With r2SCAN meta-GGA, we obtain for AsCrFeO3Sr2 [P4/nmm, #129] a hole mass (in the ab plane) of 0.76 m_e.
With r²SCAN+rVV10, we obtain for strontium lanthanum selenide (SrLa2Se4) [Cmcm, #63] a hole mass (along c) of 0.42 m_e, a hole mass (along b) of 4.0 m_e and a hole mass (along a) of 5.3 m_e.
Calculations on S6SbTl3Tm2 [C2/m, #12] with r²SCAN+rVV10 yield a hole mass (at 6° from the normal to the ab plane) of 0.34 m_e and a hole mass (across that direction) of 0.67 m_e.
With r2SCAN meta-GGA, we obtain for paraelectric barium aluminate a hole mass (in the ab plane) of 19 m_e and a hole mass (along c) of 1.6 m_e.
With r²SCAN+U+rVV10, we obtain for cesium iron bromide (Cs2FeBr4) [P-1, #2] a hole mass (at 11° from the normal to the ac plane) of 38 m_e.
With r2SCAN meta-GGA, we obtain for sodium thorium molybdenum oxide (Na4ThMo4O16) [I4_1/a, #88] a hole mass (in the ab plane) of 12 m_e and a hole mass (along c) of 11 m_e.
With r²SCAN+rVV10, we obtain for thallium copper neptunium selenide (TlCuNpSe3) [Cmcm, #63] a hole mass (along b) of 0.78 m_e, a hole mass (along a) of 0.99 m_e and a hole mass (along c) of 2.5 m_e.
With r2SCAN meta-GGA, we obtain for AcC2LiO6 [C2/c, #15] a hole mass (along b) of 6.0 m_e, a hole mass (at 9° from a) of 7.8 m_e and a hole mass (at 9° from the normal to the ab plane) of 13 m_e.
With r²SCAN+rVV10, we obtain for C6H15ClN2S [P-1, #2] a hole mass (at 20° from a) of 18 m_e and a hole mass (at 19° from the normal to the ab plane) of 41 m_e.
Calculations on LiHgPS4 [I-4] with r2SCAN meta-GGA yield a hole mass (in the ab plane) of 1.2 m_e and a hole mass (along c) of 1.3 m_e.
Calculations on Cl2Fr3I [P-3m1, #164] with r²SCAN+rVV10 yield a hole mass (in the ab plane) of 5.0 m_e.
Calculations on Li6H4O [Cmcm] with r2SCAN meta-GGA yield a hole mass (along a) of 0.61 m_e.